DFT results

crystal, space group, case, functional, remark, result, experimental value
Ba3InSe4Cl, "I4/mcm, No. 140", -, r²SCAN+rVV10, -, shear modulus 22.4 GPa; Young's modulus 56.2 GPa; Poisson ratio 0.26; density 5.30 g/cm³; hydrostatic bulk modulus 38.4 GPa; universal anisotropy index 0.18, -
Mg6NiFeO8, "Pmmm, No. 47", -, r²SCAN+U, -, energy above hull 18 meV/atom; density 4.29 g/cm³, -
C6H8CdN10O4, "C2/c, No. 15", -, r²SCAN+rVV10, -, "electrons per atom (filled shells, Cd 4d) 10; band centre from the valence band top (filled shells, Cd 4d) -6.60 eV; electrons per atom (filled shells, C 2p) 2.2; band centre from the valence band top (filled shells, C 2p) -6.16 eV; electrons per atom (filled shells, O 2p) 4.8; band centre from the valence band top (filled shells, O 2p) -3.23 eV", -
K3Ca2BiO6, "C2/m, No. 12", -, r²SCAN shifted to the HSE06 gap, -, refractive index at 589 nm (perpendicular to the ab plane) 1.87; refractive index at 589 nm (along a) 1.95; refractive index at 589 nm (along b) 1.95, -
palladium (Pd), "R-3m, No. 166", "(0001)-oriented surface, 4.5 Å film", WC, doubtful: it includes the strain energy of another functional's geometry, surface energy 1.61 J/m2, "Pd (fcc, Fm-3m): mean surface energy 2.1 J/m²"
ScNi5P, "P4/mmm, No. 123", -, r2SCAN, -, permittivity at 633 nm (ε1) -5.7; permittivity at 633 nm (ε2) 32, -
BN, F-43m, O on N's site next to interstitial H, PBE0, -, transition level above valence band (+2/0) 2.85 eV, -
InAl2GaTeSe3, "Cm, No. 8", -, rVV10, -, volume 28.6 Å³/atom, -
Mg2ScTaN4, "P2/m, No. 10", -, r²SCAN shifted to the HSE06 gap, -, calculated onset above band gap 1.08 eV; onset of direct absorption at 10 per μm 3.08 eV; direct absorption at 589 nm 0.67 per μm; efficiency of an ideal solar cell 0.5 μm thick by direct absorption 14.9 %, -
SrS3, Aea2, "(010) surface, 8.1 Å film", HISS, -, surface electron affinity 2.97 eV, -
Ba2SrWO6, "R-3, No. 148", "missing O atom, in the growth that favours it most", r²SCAN with HSE06 band edges, further charges may be stable, formation energy with Fermi level at valence band top (charge +2) -6.12 eV; formation energy with Fermi level at valence band top (charge +1) -2.60 eV, -
Fe(BC4N4)2·2H2O, "I-42d, No. 122", -, r²SCAN+rVV10, -, energy of formation -0.08 eV/atom, -
pyrochlore lutetium titanate, -, -, PBEsol, without LO-TO splitting, top optical phonon 786 cm-1, -
rhodium triphosphide (RhP3), "Im-3, No. 204", "(1 0 0)-oriented surface, terminated by a half layer of P over P and Rh", r2SCAN, -, work function 5.37 eV, -
HfNi6Ga, "P4/mmm, No. 123", -, r2SCAN, -, elastic constant (C11) 284 GPa; elastic constant (C12) 151 GPa; elastic constant (C13) 171 GPa; elastic constant (C33) 263 GPa; elastic constant (C44) 130 GPa; elastic constant (C66) 111 GPa, -
BaScAs, "P4/nmm, No. 129", -, HISS, -, calculated band gap 0.00 eV, -
W2ZnSi3, "P4mm, No. 99", -, PBEsol, -, energy of formation -0.15 eV/atom, -
V3Mo3Ru, "P21/m, No. 11", -, r2SCAN, -, "electrons per atom (filled shells, V 3d) 3.9; band centre from the Fermi level (filled shells, V 3d) -1.97 eV; electrons per atom (filled shells, Mo 4d) 5.3; band centre from the Fermi level (filled shells, Mo 4d) -2.81 eV; electrons per atom (filled shells, Ru 4d) 7.2; band centre from the Fermi level (filled shells, Ru 4d) -3.37 eV", -
"a-O-Al-Si (25 at.% Al and 12.5 at.% Si, balance O)", -, "H dopant on an O site, mean over sites", HSE06, this method failed its lab check; a learned potential made the glass; HSE06 spreads holes too much in silica; the carrier often lies away from the defect, transition level above valence band (+1/-1) 4.57 eV; transition level below conduction band (+1/-1) 1.17 eV, -
IrRhGa8Al2, "I422, No. 97", -, r2SCAN, -, transverse speed of sound in a polycrystal 2.081 km/s; elastic Debye temperature 273.9 K, -
quartz-type germanium dioxide, -, pair made of a missing O atom and a N dopant on an O site, HSE06, N_O–v_O(+1) has rearranged away from the named sites, net spin moment (charge +1) 0 μB, -
HfNb3B4, "Pmm2, No. 25", -, r2SCAN, -, mean interband ε2 from 800 to 2500 nm 30, -
ScFe6Ge4, "R-3m, No. 166", -, r²SCAN+rVV10, not the ground state, density of states within about 0.4 eV of the Fermi level 0.488 states/eV per atom; spin polarisation near the Fermi level -21.38 %; largest spin moment on one atom 2.777 μB, -
Eu3BiV4O16, "C222, No. 21", -, r2SCAN, -, other spins edge below the valence band top 0.11 eV; other spins edge above the conduction band bottom 2.74 eV, -